| Formula | Space group | System | Theory | Remark | Result |
|---|---|---|---|---|---|
| Ru2Y2Ge2C | C2/m | - | r2SCAN meta-GGA | - | Y 4d electron count per atom (filled states) 2.0; normalized first moment of the occupied Y 4d projected density of states about E_F -2.73 eV; Ru 4d electron count per atom (filled states) 7.3; normalized first moment of the occupied Ru 4d projected density of states about E_F -3.09 eV; Ge 4s electron count per atom (filled states) 1.3; normalized first moment of the occupied Ge 4s projected density of states about E_F -9.32 eV |
| BiAg5 | Cmmm | - | r2SCAN meta-GGA | metallic, and in good metals electrons carry most of the heat | B/G 4.30; speed of longitudinal sound waves 3.23 km/s; speed of sound (transverse waves) 1.36 km/s; average speed of sound 1.54 km/s; Debye temperature 170 K; minimum lattice thermal conductivity 0.46 W/m·K |
| Zn2FeV3O8 | R-3m | - | r2SCAN+U | - | B_0 187 GPa |
| CoV2O10P2 | P21/c | - | r2SCAN+U | - | effective mass of electrons 19.00 m_0 |
| Al2Pt2Ca | I4/mmm | - | r2SCAN meta-GGA | - | imaginary part of the interband dielectric function at 0.5 eV 65; imaginary part of the interband dielectric function at 0.75 eV 38; imaginary part of the interband dielectric function at 1 eV 33; imaginary part of the interband dielectric function at 1.25 eV 28; imaginary part of the interband dielectric function at 1.5 eV 24; imaginary part of the interband dielectric function at 2 eV 12 |
| C22H27CoO6Ti | P1 | - | r2SCAN+rVV10 | - | elastic modulus c11 22.5 GPa; elastic modulus c12 5.6 GPa; elastic modulus c13 5.5 GPa; elastic modulus c22 23.0 GPa; elastic modulus c23 8.8 GPa; elastic modulus c33 19.4 GPa |
| RbZn4(BO3)3 | P2/c | Rb vacancy | r2SCAN with HSE06 band edges | further charges may be stable | zero-phonon line for electron capture in charge state 0 3.50 eV; E_rel (e⁻ capture at q = 0) 0.99 eV; average phonon energy ⟨ħω⟩ for electron trapping at a defect of charge 0 96 meV; classical barrier height E_b for radiationless electron capture at defect charge 0 1.61 eV; emission peak energy for radiative electron capture in charge state 0 2.52 eV; emission linewidth at room temperature for electron capture by the 0 charge state 0.74 eV |
| Ga4Mn3CaO12 | Im-3 | - | r2SCAN+U | - | modulus of rigidity (G) 89.3 GPa; tensile modulus 234 GPa; Poisson ratio 0.31; density 5.62 g/cm³; hydrostatic bulk modulus 206 GPa; universal anisotropy 0.03 |